Formula & Symmetry & System & Theory & Result & lab value \\
\hline
MnPt6Sb & P4/mmm, No. 123 & - & r2SCAN & E_hull 35 meV/atom; cohesive energy 5.34 eV per atom; density of states at the Fermi energy 0.48 per eV per atom; bare Sommerfeld coefficient 9.04 mJ/(mol K²); mass density 17.71 g/cm3; formation energy E_f calculated with spin–orbit coupling (SOC) -0.330 eV per atom & - \\
NbO & Pm-3m, No. 221 & -1% [111] uniaxial strain & PBEsol+DMFT & γ_el 2.536 mJ/(mol K²) & unstrained NbO (ordered defect NaCl, Pm-3m): Sommerfeld coefficient 2.48 mJ/(mol K²) \\